DFT results

formula; symmetry; theory; result
TaCrCa₂O₆; I4/m, tetragonal; r²SCAN + SOC; "m_orb(Cr) for M ∥ c -0.034 μ_B; μ_orb of Cr (spins ∥ a) -0.033 μ_B"
Ni₆FeW₂; C2/m, monoclinic; r²SCAN + SOC; orbital magnetic moment of iron with spins along the b axis 0.055 μ_B
RhPtCu2; R-3m; r²SCAN + SOC; "m_orb(Pt) for M ∥ c 0.007 μ_B; μ_orb of Pt (spins ∥ a) 0.010 μ_B"
K2PtCl6-type cesium hexachlorotechnetate(IV); -; r²SCAN + SOC; "m_orb(Cl) for M ∥ c 0.003 μ_B; μ_orb of Cl (spins ∥ a) 0.003 μ_B"
YScNi10; Pmmm; r²SCAN + SOC; "μ_orb of Sc (spins ∥ a) -0.003 μ_B; orbital magnetic moment of scandium with spins along the b axis -0.003 μ_B"
Cr₄AuS₈; F4̄3m, cubic; r²SCAN + SOC; "μ_orb of Au (spins ∥ a) 0.062 μ_B; μ_orb of Cr (spins ∥ a) -0.021 μ_B"
FeCuSn4; I4/mcm; r²SCAN + SOC; "m_orb(Fe) for M ∥ c 0.081 μ_B; μ_orb of Fe (spins ∥ a) 0.080 μ_B"
ZnRhNiMn; F4̄3m, cubic; r²SCAN + SOC; "μ_orb of Mn (spins ∥ a) 0.015 μ_B; μ_orb of Ni (spins ∥ a) 0.026 μ_B; μ_orb of Rh (spins ∥ a) -0.010 μ_B"
Fe₆NbTi₅; Immm, orthorhombic; r²SCAN + SOC; "orbital magnetic moment of niobium with spins along the b axis -0.014 μ_B; m_orb(Nb) for M ∥ c -0.014 μ_B"
FeZrAs; Pnma, orthorhombic; r²SCAN + SOC; orbital magnetic moment of iron with spins along the b axis 0.069 μ_B
RhRuMnV; F4̄3m, cubic; r²SCAN + SOC; "μ_orb of Mn (spins ∥ a) 0.013 μ_B; μ_orb of Ru (spins ∥ a) -0.006 μ_B; μ_orb of Rh (spins ∥ a) 0.017 μ_B"
V2Ni3Ge; P63/mmc; r²SCAN + SOC; "μ_orb of V (spins ∥ a) -0.007 μ_B; μ_orb of Ni (spins ∥ a) 0.015 μ_B"
Mn2CoAl; P4mm; r²SCAN + SOC; "m_orb(Co) for M ∥ c 0.038 μ_B; μ_orb of Co (spins ∥ a) 0.044 μ_B"
TiTe; Pnma; r²SCAN + SOC; μ_orb of Ti (spins ∥ a) -0.020 μ_B
Ti2FePt9; P4/mmm; r²SCAN + SOC; "μ_orb of Ti (spins ∥ a) 0.000 μ_B; m_orb(Ti) for M ∥ c -0.004 μ_B"
MoMnBaO₆; P312, trigonal; r²SCAN + SOC; "m_orb(Mo) for M ∥ c -0.003 μ_B; m_orb(Mo) for M ∥ [1 1̄ 0] -0.001 μ_B"